Simulation summary

rSCAN run on tetragonal Ti₂WRh [P4/mmm] finished: volume of the conventional unit cell = 60.80 Å³, number of formula units Z = 1, volume per atom = 15.20 Å³
HSE run on tetragonal RbCrSe₂ [I4̄m2] finished: volume of the conventional unit cell = 232.6 Å³, number of formula units Z = 2
r²SCAN run on tetragonal LuNbO₄ [P4/nbm] finished: volume of the conventional unit cell = 140.2 Å³, number of atoms in the cell = 12
r²SCAN run on cubic MgTiAgTl [F4̄3m] finished: volume of the conventional unit cell = 306.5 Å³, number of formula units Z = 4
r2SCAN+rVV10 run on Sr3PbTe4 [Pm-3m] finished: volume of the conventional unit cell = 291.9 Å³, number of atoms in the cell = 8
GGA-PBEsol run on tetragonal BaMgAlSn₂ [I4̄m2] finished: volume of the conventional unit cell = 275.3 Å³, number of formula units Z = 2
GGA-PBEsol run on tetragonal ScZr₂Cu₂ [I4/mmm] finished: volume of the conventional unit cell = 178.1 Å³, number of atoms in the cell = 10
rev-vdW-DF2 run on tetragonal Ta₂SiP₃ [P4̄m2] finished: volume of the conventional unit cell (Z = 1) = 90.80 Å³, volume per atom = 15.13 Å³
GGA-PBEsol run on Sr2Bi2O5 [Pnma] finished: volume of the conventional unit cell = 668.9 Å³, number of formula units Z = 4, volume per atom = 18.58 Å³
HSE run on Sc6Zn2Cd3Si [Amm2] finished: volume of the conventional unit cell (24 atoms) = 484.8 Å³
r2SCAN+U run on monoclinic Cu₃HfTa₃O₁₁ [Cc] finished: volume of the conventional unit cell = 859.0 Å³, number of formula units Z = 4
PBE+D3(BJ) run on Bi4Sb2Te9 [C2/m] finished: volume of the conventional unit cell (Z = 2) = 987.7 Å³
r²SCAN run on tetragonal CaAgBi₂ [P4/nmm] finished: volume of the conventional unit cell (8 atoms) = 218.9 Å³
r2SCAN+rVV10 run on rhombohedral In₂Te₂Se [R3̄m] finished: volume of the conventional unit cell (hexagonal axes, Z = 3) = 439.5 Å³
PW91 run on W [P63/mmc] finished: volume of the conventional unit cell = 33.00 Å³, number of atoms in the cell = 2, volume per atom = 16.50 Å³
LDA run on C15 HfCo₂ [Fd3̄m] finished: volume of the conventional unit cell = 302.3 Å³, number of atoms in the cell = 24
r²SCAN run on Sr2AuAs [Fm-3m] finished: volume of the conventional unit cell (16 atoms) = 440.3 Å³, volume per atom = 27.52 Å³
RPBE run on YAl2 [Fd-3m] finished: volume of the conventional unit cell = 500.2 Å³, number of atoms in the cell = 24, volume per atom = 20.84 Å³
OFR2 run on cubic HfCu₄Zn [F4̄3m] finished: volume of the conventional unit cell = 315.9 Å³, number of atoms in the cell = 24
optB86b-vdW run on orthorhombic SiGe [Imm2] finished: volume of the conventional unit cell = 263.2 Å³, number of formula units Z = 6
SG4 run on tetragonal Ag₄SeO₅ [I4/m] finished: volume of the conventional unit cell = 247.6 Å³, number of formula units Z = 2
r2SCAN+U run on scheelite-type LuVO₄ finished: volume of the conventional unit cell = 271.4 Å³, number of formula units Z = 4
PBE+U run on orthorhombic TlCoZrF₇ [Cmcm] finished: volume of the conventional unit cell (Z = 4) = 603.2 Å³, volume per atom = 15.08 Å³
LDA run on orthorhombic VSi₂ [Cmcm] finished: volume of the conventional unit cell (12 atoms) = 150.7 Å³
rVV10 run on rhombohedral ZrTi₃S₈ [R3̄m] finished: volume of the conventional unit cell (hexagonal axes) = 760.0 Å³, number of formula units Z = 3
GGA-PBEsol run on B2 ScRu [Pm-3m] finished: volume of the conventional unit cell (Z = 1) = 31.77 Å³, volume per atom = 15.89 Å³
LAK run on monoclinic Pb₃Bi(PO₄)₃ [Cc] finished: volume of the conventional unit cell (Z = 4) = 1162 Å³, volume per atom = 15.29 Å³
GGA-PBE run on tetragonal Mn₂GaAl₂ [P4/m] finished: volume of the conventional unit cell = 137.4 Å³, number of formula units Z = 2
r2SCAN+U run on MnTiF6 [R-3] finished: volume of the conventional unit cell (hexagonal axes, 24 atoms) = 334.6 Å³
GGA-PBEsol run on orthorhombic CaV₃Sb₄ [Fmmm] finished: volume of the conventional unit cell (64 atoms) = 1270 Å³
GGA-PBEsol run on monoclinic BaPbPtO₃ [C2/m] finished: volume of the conventional unit cell (Z = 4) = 395.2 Å³
PET-OMat-S (machine-learned potential) run on orthorhombic VTiSi₄ [F222] finished: volume of the conventional unit cell = 323.2 Å³, number of atoms in the cell = 24, volume per atom = 13.46 Å³